DFT results

BaGeO$_{2}$ (#9) by DFT (r2SCAN) → unit cell volume 301.8 Å³, number of atoms in the cell 16
C$_{5}$H$_{2}$N$_{2}$Cl$_{6}$ (#5) by r2SCAN+D4 → unit-cell volume 517.5 Å³, number of atoms in the cell 30
calcium gallium oxide Ca$_{3}$Ga$_{2}$O$_{6}$ (#139) by DFT (r2SCAN) → cell volume V 268.8 Å³, number of atoms in the cell 22
intermetallic Ta$_{4}$Nb$_{5}$ (#164) by hybrid DFT (HSE06) → volume of the unit cell (9 atoms) 161.4 Å³
zinc-blende InSb (F-43m) by LAK → volume of the unit cell 302.3 Å³, number of atoms in the cell 8, volume per atom 37.79 Å³
intermetallic Mo$_{3}$Ag (#10) by EAM (force field) → conventional cell volume (4 atoms) 65.62 Å³, volume per atom 16.40 Å³
SbNbO$_{4}$ (#14) by DFT-PBEsol → cell volume V (24 atoms) 323.4 Å³, volume per atom 13.47 Å³
NaIn$_{3}$P$_{2}$Se$_{2}$ (#115) by DFT-PBEsol → cell volume V (Z = 1) 222.4 Å³